First-principles data

formula & symmetry & method & remark & result \\
\hline
melt-quenched amorphous silicon boron phosphorus oxide (B/(Si+B+P) = 0.3, P/(Si+B+P) = 0.2) & - & r2SCAN+rVV10 & a learned potential made the glass & density 2.26 g/cm³ \\
monoclinic GeSiSe4 & P2_1/c, No. 14 & r2SCAN+rVV10 & - & density 4.30 g/cm³; energy above competing phases 0 meV/atom; cohesive energy 3.68 eV/atom \\
tetragonal La2Rh3PtSn4 & P-4m2, No. 115 & r2SCAN & elastically unstable & density 9.45 g/cm³ \\
orthorhombic ScNiAl & Cmcm, No. 63 & r2SCAN & - & density 4.71 g/cm³; energy above competing phases 24 meV/atom; cohesive energy 4.71 eV/atom; states at Fermi level 0.60 per eV per atom \\